Simulation summary

Within r²SCAN+rVV10 shifted to the HSE06 gap, Ba2AsAt (space group R-3m, rhombohedral) is found to have a refractive index at long wavelengths of 2.43, an electronic permittivity of 5.91, a refractive index at 589 nm of 2.85, a birefringence at long wavelengths of 0.007, a birefringence at 589 nm of 0.052 and an onset of direct absorption at 1 per μm of 1.89 eV. Pm-3m HfRu(111) on Pn-3m SiC2N4(111) was studied in r²SCAN+rVV10, where its shortest distance across equals 2.11 Å.